Computed values

PET-OMat-S (machine-learned potential) run on monoclinic ordered Ga₂Se₀.₅S₀.₅Te₂ (Cm) finished: cell volume V (20 atoms) = 613.7 Å³, volume per atom = 30.69 Å³